| Formula | Space group | Method | Result |
|---|---|---|---|
| La$_4$NS$_3$Cl$_3$ | P6$_3$mc | r2SCAN | rms displacement at 298 K (Cl, c) 0.137 Å; rms displacement at 298 K (Cl, perpendicular to c) 0.132 Å |
| TiCu$_2$Au | F-43m | r2SCAN | mean Bader charge (Ti) 1.53 e; mean Bader charge (Cu) -0.16 e; mean Bader charge (Au) -1.21 e |